r2SCAN+rVV10 gives BaCa$_{2}$Sb$_{2}$ (P$\bar{3}$m1) (evaluated at temperature T = 300 K) a 50% quantile of the κ$_{L}$-weighted phonon frequency distribution of 47 cm⁻¹ and a 90% quantile of the κ$_{L}$-weighted phonon frequency distribution of 74 cm⁻¹.
r²SCAN gives the (100) surface of Ba2V3O9 (P21) (ending in O (out of 3 O) over 2 O (out of 3 O) and V) a filled surface-state level above E$_{v}$ of 0.19 eV and an isotropic surface stress f (tensile positive) of 0.2 N/m.
r2SCAN+rVV10 gives Sc2HBr3 (C2/m) a principal EFG component V$_{zz}$ at the H site of -0.02 ×10²¹ V/m².
r2SCAN with HSE06 band edges predicts that PdCu$_{3}$ on β-Ga$_{2}$O$_{3}$(100) (remark: this method failed its lab check) has a Schottky barrier height for electrons of 1.13 eV and a Schottky barrier height for holes of 3.06 eV.
r²SCAN gives MgNiBi (P4/nmm) a DOS(E$_{F}$) of 0.46 per eV per atom.
r²SCAN gives the Ba$_{2}$RuH$_{6}$(331) surface (Fm$\bar{3}$m) (outermost layer 2 H, subsurface BaH, from the bulk band edges) an E$_{vac}$ − E$_{CBM}$ of 1.4 eV.
r²SCAN gives Ba3SrTe2O9 (P-3m1) a solar absorptivity of the opaque material of 79 %, a visible light transmittance of a 10 nm film of 90 %, an energy width ΔE of the hyperbolic window of 0.00 eV and a mean imaginary part of the interband dielectric function from 800 to 2500 nm of 6.5.
HSE06+SOC predicts that n-type conduction in CuSe$_{2}$Cl (P2$_{1}$/c) has a 900 K Seebeck coefficient when doped to 1e+18 carriers per cubic centimeter of -668 μV/K, a 900 K Seebeck coefficient when doped to 1e+19 carriers per cubic centimeter of -471 μV/K, a 900 K Seebeck coefficient when doped to 1e+20 carriers per cubic centimeter of -279 μV/K and a 900 K Seebeck coefficient when doped to 1e+21 carriers per cubic centimeter of -118 μV/K.
GW (G0W0 from r2SCAN) gives AlVO3 (P-1) a calculated E$_{g}$ of 1.6 eV.
r²SCAN gives Ag$_{4}$Zn$_{15}$Al (P4/mmm) a mean Ag Bader volume of 17.8 Å³, a mean Zn Bader volume of 14.2 Å³ and a mean Al Bader volume of 12.1 Å³.
r2SCAN+rVV10 gives LiTl$_{2}$SrI$_{5}$ (Cmc2$_{1}$) a calculated E$_{g}$^dir of 3.20 eV and a bandgap calculated with spin–orbit coupling (SOC) of 2.72 eV.
r2SCAN+rVV10 gives a-(ZnO)$_{0.608}$(In$_{2}$O$_{3}$)$_{0.17}$(SiO$_{2}$)$_{0.222}$ (remark: a learned potential made the glass; this method failed its lab check; its conductivities tend to be low) an Allen–Feldman thermal conductivity κ$_{AF}$ at T = 100 K of 0.412 W/mK, an Allen–Feldman thermal conductivity κ$_{AF}$ at T = 150 K of 0.523 W/mK, an Allen–Feldman thermal conductivity κ$_{AF}$ at T = 200 K of 0.595 W/mK, an Allen–Feldman thermal conductivity κ$_{AF}$ at T = 250 K of 0.644 W/mK, an Allen–Feldman thermal conductivity κ$_{AF}$ at T = 400 K of 0.721 W/mK and an Allen–Feldman thermal conductivity κ$_{AF}$ at T = 500 K of 0.745 W/mK.
HSE06+BSE predicts that Rb$_{2}$MgCdF$_{6}$ (Fm$\bar{3}$m) ((001)-plane biaxial strain: +2.25%) has a lowest direct exciton binding energy of 1.673 eV, a lowest optically allowed excitonic transition energy of 5.958 eV and a n$_{BSE}$(589 nm) of 1.552.
r²SCAN gives Si$_{3}$Se$_{4}$ (C2/m) a mean Si-site bond distance (CN = 6) of 2.632 Å.
r²SCAN predicts that Zn2NBr (Pna21) has a formation energy of -0.6 eV atom⁻¹.
r2SCAN+rVV10 shifted to the HSE06 gap predicts that C$_{2}$H$_{5}$N$_{4}$O$_{3}$PZn (P2$_{1}$/c) has a n(589 nm) at 30° from c of 1.60, a refractive index n along [010] at λ = 589 nm of 1.62 and a refractive index at 589 nm for light polarized at 16° to a of 1.81.
MACE-MPA-0+D3(BJ) (machine-learned potential) gives PbRuO$_{3}$ (P2$_{1}$/m) (at 6 GPa) a volume of 13 Å^3/atom.
r²SCAN predicts that Pd$_{12}$ZnAl$_{3}$ (P4/mmm) has an unscreened Drude plasma frequency ħω_p of 5.04 eV, an unscreened plasma energy (minimum over polarisation directions) of 4.60 eV, a localised surface plasmon Q factor (−ε$_{1}$/ε$_{2}$) for 633 nm light of 0.07, a solar absorptivity of the opaque material of 35 %, a visible light transmittance of a 10 nm film of 17 % and an energy width ΔE of the hyperbolic window of 0.00 eV.
r2SCAN+U+rVV10 gives Rb$_{3}$K$_{3}$NiBr$_{8}$ (R$\bar{3}$m) an in-plane electron effective mass m*$_{ab}$ of 7.9 m0 and a conduction-band effective mass along c of 9.2 m0.
r²SCAN gives Ca2MgAu2 (P4/mbm) a 3d-projected local density of states at the Fermi level per eV per calcium atom of 0.45 and a 5d-projected local density of states at the Fermi level per eV per gold atom of 0.038.
r²SCAN gives BaTe2O6 (Cmcm) an average on-site force constant of Ba of 52 N/m, an average on-site force constant of Te of 559 N/m and an average on-site force constant of O of 212 N/m.
r²SCAN predicts that Fe$_{2}$Ir (C2/m) has a μ_0M_s of 2.01 T and a DOS spin polarization at E$_{F}$ of -30 %.
r2SCAN+rVV10 shifted to the HSE06 gap predicts that Zr$_{2}$Br$_{3}$Cl$_{3}$ (P$\bar{6}$2m) has a static refractive index n(0) of 2.82, an optical dielectric constant of 7.96, a static electronic birefringence of 2.053, a refractive-index anisotropy at 589 nm of 1.203, a direct-transition absorption onset at α = 1 × 10⁴ cm⁻¹ of 1.28 eV and a calculated absorption threshold measured from the band-gap energy of 0.25 eV.
r2SCAN+rVV10 predicts that MgIn$_{5}$Se$_{8}$ (F$\bar{4}$3m) has a principal EFG component V$_{zz}$ at the Mg site of 0.00 ×10²¹ V/m².